First-principles data

| compound | symmetry | method | result |
|---|---|---|---|
| Ag2 Ga5 Zn5 | C2/m, monoclinic | r²SCAN | abs. cross section per particle volume (small sphere in water, 400–700 nm) 4.8 μm²/μm³; abs. cross section per particle volume (small sphere in water, 700–1350 nm) 1.5 μm²/μm³ |
| LiAgAl2Se4 | I-42m | PET-OMAD-S (machine-learned potential) | wavenumber of the lowest-lying optical phonon at the Brillouin zone centre (negative if imaginary) 57.52 cm-1 |